Simulation summary

Q: What does PBEsol give for TiSn₃S₄Se₄ [C2/m]?
A: The unit-cell volume is 573.2 Å³ and the number of formula units Z is 2.

Task: estimate the PBE result for CSi₃ [P3m1].
Answer: unit cell volume (Z = 1) 59.33 Å³ and volume per atom 14.83 Å³

Q: What does PET-OMat-S (machine-learned potential) give for Ge₃S₂BrCl [Cm]?
A: The cell volume V is 399.6 Å³ and the number of atoms in the cell is 14.

Q: What does PET-OMAD-S+D3(BJ) (machine-learned potential) give for H₄NI phase III?
A: The unit cell volume (12 atoms) is 146.2 Å³.

Q: What does PBEsol give for Ca₂Ni [Cmcm]?
A: The cell volume V is 324.5 Å³, the number of formula units Z is 4 and the volume per atom is 27.04 Å³.

Q: What does r2SCAN give for NaMnCdGe₂ [P2₁/m]?
A: The cell volume V (10 atoms) is 211.7 Å³ and the volume per atom is 21.17 Å³.

Q: What does LDA give for TaNS [P2₁/c]?
A: The volume of the unit cell is 156.9 Å³ and the number of formula units Z is 4.

Task: estimate the r2SCAN result for Ca₃V₂O₈ [R3̄m].
Answer: unit cell volume (hexagonal axes, Z = 3) 500.3 Å³

Q: What does HSE06 give for CsAuOF₂ [P2₁/m]?
A: The volume of the conventional unit cell (Z = 2) is 241.8 Å³.

Task: estimate the PET-OMat-S (machine-learned potential) result for Ni₃AuCu₂ [P6/mmm].
Answer: unit cell volume 85.60 Å³ and number of formula units Z 1

Task: estimate the PBEsol result for Ti3Rh2Cu2Al [Pmm2].
Answer: unit cell volume 114.5 Å³ and number of formula units Z 1

Task: estimate the PBEsol result for CrCo₃ [Pmmm].
Answer: unit cell volume (Z = 1) 40.96 Å³